DFT results

| formula | symmetry | theory | birefringence at 1064 nm, if that lies below the direct gap | refractive index at 1064 nm, if that lies below the direct gap |
|---|---|---|---|---|
| sodium rhenium phosphide NaReP2 | #194 | r2SCAN+rVV10 with independent particles and G0W0's gap, at 1064 nm | 1.099 | 3.90 |